Simulation summary

crystal & space group & method & O 2p orbital occupancy per atom & occupied O 2p band center relative to the valence band maximum [eV] \\
\hline
trigonal RhSrTeO$_{6}$ & P$\bar{3}$1c, #163 & r2SCAN & 5.0 & -3.46 \\